Q: What does SCAN+rVV10 give for Nb₄AlSnC₂ (space group P-6m2) (remark: doubtful: it includes the strain energy of another functional's geometry)?
A: The formation energy is -0.5 eV/atom.

Q: What does r2SCAN+rVV10 give for Cu3Se2S (space group P63/mmc)?
A: The formation energy is -0.2 eV/atom.

Task: estimate the rMS-RPBEl result for Mg₂HfGeSe₆ (space group R3).
Answer: formation energy -0.8 eV/atom

Q: What does r2SCAN+rVV10 give for Tl4PbTe3 (space group I4/mcm)?
A: The formation energy is -0.4 eV/atom.